Simulation summary

With hybrid DFT (HSE06), we obtain for orthorhombic ScAgZrS4 (Imma) a unit-cell volume (Z = 4) of 620.5 Å³. Calculations on tetragonal YTaSi (I4/mmm) with DFT (r2SCAN) yield a cell volume V of 248.4 Å³, a number of atoms in the cell of 12 and a volume per atom of 20.70 Å³. With DFT-PBEsol, we obtain for HfRhAgSn (F-43m) a unit cell volume (Z = 4) of 280.7 Å³. Calculations on tetragonal PbTiO3 (P4mm) with PBEsol+U yield a unit cell volume of 62.05 Å³, a number of formula units Z of 1 and a volume per atom of 12.41 Å³. Calculations on monoclinic Ag2Au6BiSb (C2) with PET-OMAD-S (machine-learned potential) yield a volume of the unit cell (20 atoms) of 373.7 Å³ and a volume per atom of 18.69 Å³. With rev-vdW-DF2, we obtain for rhombohedral B2OS2 (R-3m) a unit-cell volume (hexagonal axes, Z = 3) of 193.7 Å³. Calculations on L12 MnPd3 (Pm-3m) with MACE-MPA-0 (machine-learned potential) yield a unit cell volume (Z = 1) of 61.59 Å³. Calculations on tetragonal Al8CuIr3 (P422) with PET-OMAD-S (machine-learned potential) yield a conventional cell volume (Z = 1) of 188.8 Å³. With r2SCANh, we obtain for defect chalcopyrite ZnGa2Te4 (I-4) a unit cell volume of 429.8 Å³ and a number of formula units Z of 2. Calculations on monoclinic InScSe2 (C2/m) with DFT (r2SCAN) yield a conventional cell volume of 207.8 Å³ and a number of formula units Z of 2. Calculations on trigonal NbGe2Sb (P3m1) with rev-vdW-DF2 yield a volume of the unit cell of 295.2 Å³ and a number of atoms in the cell of 12. Calculations on tetragonal SrPbW2S8 (I-4) with hybrid DFT (HSE06) yield a volume of the unit cell (24 atoms) of 628.1 Å³ and a volume per atom of 26.17 Å³.